Calculated properties

## wurtzite ZnS [P63mc]
a photodiode's simulation (drift-diffusion, with HSE06's gap and AMSET on r2SCAN's bands) results
bandwidth-efficiency product: 0.00 GHz

## GaAcO3 [Pm-3m, #221]
a photodiode's simulation (drift-diffusion, with HSE06's gap and AMSET on r2SCAN's bands) results
bandwidth-efficiency product: 0.00 GHz
quantum efficiency at 266 nm: 0.00 %